First-principles data

Q: What does PBEsol give for Ga3AlAs3Sb (Cm)?
A: The unit-cell volume (16 atoms) is 386.2 Å³ and the volume per atom is 24.14 Å³.

Task: estimate the rev-vdW-DF2 result for Tl4C2Ge (R3m).
Answer: unit-cell volume (hexagonal axes) 484.3 Å³ and number of formula units Z 3

Q: What does PBE give for B2 thallium bromide?
A: The unit-cell volume is 66.43 Å³ and the number of atoms in the cell is 2.

Task: estimate the r2SCAN result for Ga2SiO5 (P2_1/c).
Answer: unit-cell volume (64 atoms) 670.1 Å³

Task: estimate the r2SCAN result for LaB2O4Br (P-1).
Answer: unit-cell volume 225.9 Å³ and number of formula units Z 2

Q: What does PBEsol give for Cu2Ge3O8 (C2/m) (remark: not the ground state)?
A: The unit-cell volume is 269.4 Å³ and the number of formula units Z is 2.

Task: estimate the HSE06+D3(BJ) result for SiS2F5 (C2/m).
Answer: unit-cell volume (Z = 2) 229.0 Å³ and volume per atom 14.31 Å³

Q: What does HISS give for GeTi2C2Sn (I-4m2)?
A: The unit-cell volume is 201.5 Å³, the number of formula units Z is 2 and the volume per atom is 16.79 Å³.

Task: estimate the r²SCAN+D3(BJ)-ATM result for Mo4Se5Te3 (Pm).
Answer: unit-cell volume 273.2 Å³ and number of formula units Z 1

Task: estimate the HSE06 result for TlAgHgSe3 (Cm).
Answer: unit-cell volume (Z = 2) 352.9 Å³

Q: What does PBE+D3 give for N2S6O4 (P1)?
A: The unit-cell volume (Z = 1) is 222.6 Å³ and the volume per atom is 18.55 Å³.

Q: What does Stillinger-Weber (force field) give for Zn4S2TeSe (I-42m)?
A: The unit-cell volume (16 atoms) is 365.3 Å³.

Task: estimate the r²SCAN+D3(BJ) result for NbW3Se7Te (P3m1).
Answer: unit-cell volume 257.4 Å³ and number of formula units Z 1

Q: What does r2SCAN give for K2Au2SeS5 (C2)?
A: The unit-cell volume is 547.8 Å³ and the number of formula units Z is 2.

Q: What does r2SCAN give for ZrScAl6 (Fm-3m)?
A: The unit-cell volume is 545.1 Å³ and the number of formula units Z is 4.

Task: estimate the revTPSS result for Fe21Al2B6 (Fm-3m).
Answer: unit-cell volume 1155 Å³ and number of atoms in the cell 116

Task: estimate the PBEsol result for Al3Sb2As (I-4m2).
Answer: unit-cell volume 325.1 Å³, number of atoms in the cell 12 and volume per atom 27.09 Å³

Q: What does r2SCAN give for CrRu5Si4 (P4/mmm) (remark: not the ground state)?
A: The unit-cell volume is 125.7 Å³ and the number of atoms in the cell is 10.

Q: What does SevenNet-l3i5 (machine-learned potential) give for CrFe5Al4 (P4/mmm)?
A: The unit-cell volume is 116.7 Å³ and the number of atoms in the cell is 10.

Q: What does r2SCAN give for Ta9S (P4/nmm)?
A: The unit-cell volume is 358.2 Å³ and the number of formula units Z is 2.

Q: What does PET-OMAD-S (machine-learned potential) give for In2AlP3 (Cc)?
A: The unit-cell volume (24 atoms) is 566.2 Å³.

Q: What does r²SCAN+rVV10 give for HgBi2 (P-3m1)?
A: The unit-cell volume is 96.57 Å³, the number of atoms in the cell is 3 and the volume per atom is 32.19 Å³.

Q: What does HSE06 give for Pb6Se5S (P-62m)?
A: The unit-cell volume (12 atoms) is 351.4 Å³ and the volume per atom is 29.28 Å³.

Q: What does optB86b-vdW give for Ta2Se (P4/nmm)?
A: The unit-cell volume is 113.2 Å³ and the number of atoms in the cell is 6.